First-principles data

Within hybrid DFT (HSE06), a (11-20)-oriented NaNd3GeS7 surface in P6_3 (a half layer of Na2Ge2S2 termination above 2 S, from the bulk band edges) (remark: 4f levels left out) is found to have a surface electron affinity (EA) of 2.87 eV.
a (010)-oriented Sr3SeTe2 surface in Immm (13.0 Å film) was studied in DFT (r2SCAN), where its surface electron affinity (EA) equals 2.34 eV.
A 2D sheet of Sb2S2Te (two layers, turned 180°, S over S) was studied in r²SCAN+rVV10, where its electron affinity (EA) equals 4.85 eV.
Within DFT (r2SCAN), a (110)-oriented BiO2 surface in C2/c (a half layer of Bi termination above O, from the bulk band edges) is found to have a surface electron affinity (EA) of 4.11 eV.
The (010) surface of Cd4ZnS3Se2 in Cm (6.2 Å film) was studied in hybrid DFT (HSE06), where its surface electron affinity (EA) equals 3.71 eV.
Within hybrid DFT (HSE06), a (01-11)-oriented Ba3HfSn2O9 surface in P-3m1 (Ba3O3 termination above HfSn2O6, from the bulk band edges) is found to have a surface electron affinity (EA) of 0.42 eV.
Within r²SCAN+rVV10, a (110)-oriented Mg2CdTeSe2 surface in Cmc2_1 (MgSe termination above CdTe, from the bulk band edges) is found to have a surface electron affinity (EA) of 3.86 eV.
a (100)-oriented BaVOF4 surface in Fdd2 (OF (out of OF3) termination above 2 F (out of OF3) and Ba2V2F2, from the bulk band edges) was studied in r²SCAN+U, where its surface electron affinity (EA) equals 3.93 eV.
a (10-11)-oriented hexagonal diamond Si surface (10.3 Å film, hydrogen-capped) was studied in DFT (PBEsol), where its surface electron affinity (EA) equals 3.85 eV.
a (100)-oriented Mg6ZrO8 surface in Fm-3m (Mg2ZrO4 termination above O, from the bulk band edges) was studied in DFT (r2SCAN), where its surface electron affinity (EA) equals -0.05 eV.
a (101)-oriented AgCuIn2S4 surface in I-4 (Cu termination above S, from the bulk band edges) was studied in DFT (r2SCAN), where its surface electron affinity (EA) equals 5.08 eV.
Within hybrid DFT (HSE06), the (100) surface of PbC2O4·2H2O in Pnma (ending in 2 O over PbH2, from the bulk band edges) is found to have a surface electron affinity (EA) of 2.44 eV.